Calculated properties

PBEsol gives Ti₃Pd (space group Pm3̄m) a unit cell volume of 63.18 Å³ and a number of atoms in the cell of 4.

EAM (force field) predicts that FeCo2Pd (space group P4mm) has a volume of the conventional unit cell of 49.13 Å³, a number of atoms in the cell of 4 and a volume per atom of 12.28 Å³.

MS-PBEl gives TaTiSi₂As₂ (space group P4mm) a unit-cell volume (Z = 1) of 94.67 Å³ and a volume per atom of 15.78 Å³.

PBEsol predicts that NbNiPt₂ (space group Pmmn) has a conventional cell volume of 114.4 Å³, a number of atoms in the cell of 8 and a volume per atom of 14.29 Å³.